DFT results

Cd6SnSe5Te2 (space group R3m) was studied in DFT-HSE06, where its mean atomic volume equals 31.7 Å^3/atom. Mg3SnO (space group Pm-3m) was studied in LAK, where its mean atomic volume equals 16.6 Å^3/atom.